First-principles data

compound & symmetry & case & method & remark & CBM effective mass [m₀] \\
\hline
CuF$_{6}$HK & P1 & - & DFT (r2SCAN) & - & 15.00 \\
C$_{8}$H$_{18}$N$_{2}$Te$_{4}$ & C2/m & -0.75% biaxial strain in the (100) plane & HSE06+D3(BJ) & - & 1.24 \\
HfKO$_{3}$Rb & C2/c & - & DFT (r2SCAN) & - & 0.48 \\
Ba$_{2}$ClN & R$\bar{3}$m & - & DFT (PBEsol) & - & 0.56 \\
CsS$_{3}$Ta & Pnma & - & r2SCAN+rVV10 & - & 1.30 \\
Ca3SbP & Pmmn & - & r2SCAN+rVV10 & - & 0.48 \\
Al$_{2}$AsBP$_{2}$ & P3m1 & - & TASK & doubtful & 0.34 \\
C$_{16}$H$_{12}$Cl$_{2}$N$_{4}$Zn & P$\bar{1}$ & - & r2SCAN+rVV10 & - & 3.20 \\
BrF$_{6}$Na & R$\bar{3}$ & - & DFT (r2SCAN) & - & 9.80 \\
MoS$_{3}$SeW & Pmn2$_{1}$ & - & r2SCAN+D3(BJ) & - & 0.68 \\
Au$_{2}$Bi$_{2}$Rb$_{3}$Tl & Pm & - & r2SCAN+rVV10 & - & 0.58 \\
NiO$_{3}$Ti & P1 & - & r2SCAN+U & - & 11.00 \\